DFT (r2SCAN) predicts that Sc3AlO (space group Pm-3m) has a γ (most stable face and termination) of 1.21 J m⁻² and a work function of the most stable termination of the lowest-energy surface of 3.22 eV.

DFT (r2SCAN) predicts that Ba6Ta5O18 (space group R-3m) has a γ (most stable face and termination) of 0.57 J m⁻² and a work function of the most stable termination of the lowest-energy surface of 1.69 eV.

DFT (r2SCAN) predicts that Ga3ZnNi3 (space group #230) has a γ (most stable face and termination) of 1.39 J m⁻² and a work function of the most stable termination of the lowest-energy surface of 4.78 eV.

r2SCAN+rVV10 gives Sn5Pt4 (space group #194) a γ (most stable face and termination) of 0.97 J m⁻² and a work function of the most stable termination of the lowest-energy surface of 4.47 eV.

r2SCAN+rVV10 gives In9Rh4La11 (space group #65) a γ (most stable face and termination) of 0.90 J m⁻² and a work function of the most stable termination of the lowest-energy surface of 2.92 eV.